[SevenNet-l3i5 (machine-learned potential)] FeB-type HfSi [Pnma]: unit cell volume = 137.3 Å³, number of atoms in the cell = 8, volume per atom = 17.16 Å³
[r2SCAN] Mg₂WRe₂O₁₂ [C2/c]: conventional cell volume = 1205 Å³, number of formula units Z = 4
[r2SCAN] Ti₄HfGe₃ [I4/mcm]: volume of the unit cell (Z = 4) = 531.9 Å³
[HSE06] ZrTiV₂Si₂ [P4mm]: cell volume V = 91.24 Å³, number of formula units Z = 1, volume per atom = 15.21 Å³
[r2SCAN+rVV10] thallium(I) fluoride (TlF) [P4/nmm]: unit cell volume = 81.40 Å³, number of formula units Z = 2
[r2SCAN] Cu₂Ag₆Zn₃Si₂ [P4/mmm]: cell volume V (Z = 1) = 198.9 Å³, volume per atom = 15.30 Å³
[r2SCAN+D4] Li₄HF₃ [Pm3̄m]: unit-cell volume (Z = 1) = 63.43 Å³
[r2SCANh] ZnNbF₆ [R3̄]: unit cell volume (hexagonal axes, 24 atoms) = 331.9 Å³
[PET-OMAD-S (machine-learned potential)] Ga₃AlO₆ [Cm]: conventional cell volume = 206.7 Å³, number of formula units Z = 2
[r2SCAN] IrSi₂ [Fm3̄m]: volume of the unit cell (12 atoms) = 182.9 Å³
[r2SCAN] CuCoS₂ [P6₃/mmc]: cell volume (Z = 2) = 128.3 Å³, volume per atom = 16.04 Å³
[PBEsol] V2Fe [P-3m1]: conventional cell volume = 70.21 Å³, number of formula units Z = 2